Computed values

[r2SCAN meta-GGA] CuAl₂Se₃S (P1): V_zz at the Cu nucleus = -7.59 ×10²¹ V/m², η of the EFG at Cu = 0.27, Cu quadrupolar coupling magnitude = 40.4 MHz, maximum copper nuclear quadrupole resonance (NQR) frequency = 20.4 MHz, V_zz at the S nucleus = -6.56 ×10²¹ V/m², η of the EFG at S = 0.41
[r2SCAN meta-GGA] Sr₄GaON₃ (Pbca): V_zz at the Ga nucleus = 21.6 ×10²¹ V/m², η of the EFG at Ga = 0.18, Ga quadrupolar coupling magnitude = 89.2 MHz, maximum gallium nuclear quadrupole resonance (NQR) frequency = 44.9 MHz, V_zz at the O nucleus = -2.11 ×10²¹ V/m², η of the EFG at O = 0.15